Simulation summary

[PET-OMAD-S (machine-learned potential)] Ta2AgAl5 [P4/mmm]: compression modulus = 134 GPa
[PBEsol] rock-salt lithium bromide: compression modulus = 29 GPa [lab value: bulk modulus = 23.8 GPa (rocksalt, 293 K)]
[PET-OMAD-S+D3(BJ) (machine-learned potential)] InAl2AsSb2 [I-4m2]: compression modulus = 57 GPa
[PBEsol] PtTe [P42/mmc]: compression modulus = 96 GPa